Simulation summary

r²SCAN gives orthorhombic BeSiN₂ ((001) in-plane biaxial strain of -1.5%) a hole effective mass (harmonic mean over directions) of 0.945 m_e, a strain energy of 7.736 meV atom⁻¹ and a mean in-plane stress (negative in compression) of -9.723 GPa. TASK gives In3Al2GaN6 (C2/m) a hole effective mass (harmonic mean over directions) of 0.568 m_e. PBEsol gives HgZn6Se7 (R3m) a hole effective mass (harmonic mean over directions) of 0.206 m_e, a modulus of rigidity (Hill average) of 25.66 GPa, a Young's modulus (Voigt–Reuss–Hill average) of 67.68 GPa, a C11 of 100.9 GPa and a C12 of 43.42 GPa. r²SCAN+D3(BJ) gives C₇BrF₄N (Pna2₁, no. 33) (at 1 gigapascals) a hole effective mass (harmonic mean over directions) of 2.922 m_e. GLLB-SC gives ScSbSe₃ (P2₁/m, no. 11) a hole effective mass (harmonic mean over directions) of 0.729 m_e. r²SCAN+rVV10 predicts that Sr₂TeI₂ (R3̄m, no. 166) has a hole effective mass (harmonic mean over directions) of 0.668 m_e. MS1 gives Sn₄S₇O (P1, no. 1) a hole effective mass (harmonic mean over directions) of 0.899 m_e. r²SCAN+D3(BJ) predicts that AgC₆F₅ (Cmcm, no. 63) (applied [001]–[100] shear of +2.25%) has a hole effective mass (harmonic mean over directions) of 0.961 m_e, a strain energy of 0.090 meV atom⁻¹ and a stress in shear of 0.086 GPa. r²SCAN+D3(BJ) gives C₈H₆S₂ (P2₁/c, no. 14) (remark: doubtful) a hole effective mass (harmonic mean over directions) of 4.064 m_e. r²SCAN predicts that Sr2NbN3 (C2/c) (+1% biaxial strain in the (001) plane) has a hole effective mass (harmonic mean over directions) of 2.146 m_e, a strain energy of 1.441 meV atom⁻¹ and a mean in-plane stress (negative in compression) of 1.444 GPa. mBEEF gives ordered Hg₀.₈Mg₀.₂S₀.₈Se₀.₂ (R3m, no. 160) (remark: doubtful: the gap is so narrow that the bands may be inverted) a hole effective mass (harmonic mean over directions) of 0.123 m_e. LDA gives chalcopyrite CuAlSe2 (I-42d) (+1.5% biaxial strain in the (100) plane) a hole effective mass (harmonic mean over directions) of 0.351 m_e, a strain energy of 2.433 meV atom⁻¹ and a mean in-plane stress (negative in compression) of 1.205 GPa. r²SCAN+D3(BJ) predicts that N (Immm, no. 71) (remark: doubtful) has a hole effective mass (harmonic mean over directions) of 5.690 m_e. SG4 gives CaLaPTe (R3m) a hole effective mass (harmonic mean over directions) of 0.349 m_e, a modulus of rigidity (Hill average) of 32.76 GPa, a Young's modulus (Voigt–Reuss–Hill average) of 82.01 GPa, a C11 of 99.96 GPa and a C12 of 30.36 GPa. r²SCAN predicts that TaScN₂O (P4mm, no. 99) (remark: doubtful) has a hole effective mass (harmonic mean over directions) of 0.620 m_e. PBEsol predicts that ordered YSb₂O₄Br₀.₅Cl₀.₅ (I4/mmm, no. 139) has a hole effective mass (harmonic mean over directions) of 0.677 m_e, a modulus of rigidity (Hill average) of 48.10 GPa, a Young's modulus (Voigt–Reuss–Hill average) of 121.0 GPa, a C11 of 252.4 GPa, a C12 of 44.71 GPa and a C13 of 35.43 GPa. TASK gives ZnAg₂GeSe₂S₂ (C2, no. 5) a hole effective mass (harmonic mean over directions) of 0.463 m_e. PBEsol gives PbSi₅C₆ (C222, no. 21) a hole effective mass (harmonic mean over directions) of 0.494 m_e, a modulus of rigidity (Hill average) of 152.3 GPa, a Young's modulus (Voigt–Reuss–Hill average) of 363.6 GPa, a Poisson's ratio (Voigt–Reuss–Hill average) of 0.194 and a longitudinal acoustic velocity (polycrystalline average) of 8.857 km/s. r²SCAN predicts that CaGeTeSe (P2/m, no. 10) has a hole effective mass (harmonic mean over directions) of 0.479 m_e and a highest phonon frequency at q = 0 for the cell used in the calculation of 231.7 1/cm. PBEsol predicts that tetragonal double perovskite AuAgCs₂Cl₆ (uniaxial strain ∥ [001]: +0.8%) has a hole effective mass (harmonic mean over directions) of 0.328 m_e, a strain energy of 0.097 meV atom⁻¹ and a uniaxial tensile stress (negative in compression) of 0.230 GPa. vdW-DF3-opt2 predicts that In₄CsBr₅ (I4/m, no. 87) has a hole effective mass (harmonic mean over directions) of 0.631 m_e. r²SCAN predicts that KAg2BiCl6 (R-3) (remark: doubtful) has a hole effective mass (harmonic mean over directions) of 4.043 m_e. r²SCAN+SOC predicts that ThNa₂Sb₂ (P3̄m1, no. 164) (applied [11̄00]–[112̄0] shear of +0.75%) (remark: doubtful) has a hole effective mass (harmonic mean over directions) of 0.390 m_e. AM05 predicts that AgScSe₂ (P3̄m1, no. 164) ((101̄0)-plane biaxial strain: +2.25%, cell clamped out of plane) has a hole effective mass (harmonic mean over directions) of 0.271 m_e, a strain energy of 10.54 meV atom⁻¹ and a mean in-plane stress (negative in compression) of 3.244 GPa.